DFT-r2SCAN predicts that BaCaPd2 (Amm2) has a ρλ product along the least favorable axis of 135 ×10⁻¹⁶ Ω m².

DFT-r2SCAN predicts that La2PtCu4Ga3 (#115) has a ρλ product along the least favorable axis of 25.4 ×10⁻¹⁶ Ω m².

DFT-r2SCAN gives YZrRu2 (#123) a ρλ product along the least favorable axis of 11.8 ×10⁻¹⁶ Ω m².

DFT-r2SCAN gives HfCu3Zn (P21/m) a ρλ product along the least favorable axis of 26.7 ×10⁻¹⁶ Ω m².

DFT-r2SCAN gives Fe2CoRh6 (#69) a ρλ product along the least favorable axis of 15.9 ×10⁻¹⁶ Ω m².

DFT-r2SCAN predicts that LaCo6Sn4 (P-6m2) has a ρλ product along the least favorable axis of 30.2 ×10⁻¹⁶ Ω m² and a transport spin polarization P_t of 89 %.

DFT-r2SCAN gives Ru2Si (#139) a ρλ product along the least favorable axis of 8.51 ×10⁻¹⁶ Ω m².

DFT-r2SCAN gives YPt2Ge (#62) a ρλ product along the least favorable axis of 44.9 ×10⁻¹⁶ Ω m².